Computed values

Calculations on Nb5Se4 [I4/m] with HSE12s yield a volume of the conventional unit cell of 332.8 Å³ and a number of atoms in the cell of 18.

With DFT-r2SCAN, we obtain for Rh3Te8 [P21212] a cell volume V of 567.2 Å³, a number of formula units Z of 2 and a volume per atom of 25.78 Å³.